DFT results

With r2SCAN with HSE06 band edges, we obtain for a Bi-on-In antisite (Bi_In) in orthorhombic perovskite bismuth indate (space group #33) (remark: further charges may be stable) a free-to-bound emission linewidth at 300 K (electron capture in charge state +2) of 0.66 eV. With DFT-r2SCAN, we obtain for PtPdSr2 (space group #11) (remark: metallic, and in good metals electrons carry most of the heat) a K/G of 2.11, a longitudinal acoustic velocity of 3.28 km s⁻¹, a transverse sound velocity of 1.77 km s⁻¹, a Debye-averaged speed of sound of 1.98 km s⁻¹, a θ_D of 197 K and a glass limit of κ_lat of 0.43 W/(m·K).